scandium tantalum nitride Sc3TaN4 (Cmmm) by r2SCAN+rVV10 -> unit cell volume 175.2 Å³, number of atoms in the cell 16, volume per atom 10.95 Å³
barium bismuth antimonide Ba4Bi7Sb (P2/m) by PBEsol -> unit cell volume (Z = 1) 416.2 Å³
Rb2TeBr3Cl3 (Fmm2) by MACE-MPA-0 (machine-learned potential) -> unit cell volume (36 atoms) 1295 Å³
Cs2MgI2Cl4 (P4/mmm) by r²SCAN -> cell volume (9 atoms) 354.7 Å³
intermetallic CaInLaGa (F-43m) by vdW-DF-C09 -> unit cell volume (16 atoms) 435.6 Å³
WO2Cl2 (Pnma) by PBE -> unit cell volume 478.8 Å³, number of atoms in the cell 20
1T-PtS2 by SCAN+rVV10 -> unit cell volume (3 atoms) 56.62 Å³, volume per atom 18.87 Å³
SrReO4 (Cmcm) by HSE06 -> conventional cell volume (Z = 4) 329.0 Å³
Ga3C (P-1) by r²SCAN -> unit cell volume (Z = 12) 812.6 Å³, volume per atom 16.93 Å³
NaMg4LaP4 (P2/m) by PBEsol -> volume of the conventional unit cell 218.7 Å³, number of atoms in the cell 10
CuTiS2 (P-3m1) by WC -> cell volume V (Z = 1) 59.20 Å³
magnesium titanium oxide Mg22Ti6O27 (P2/m) by r²SCAN -> conventional cell volume (55 atoms) 524.7 Å³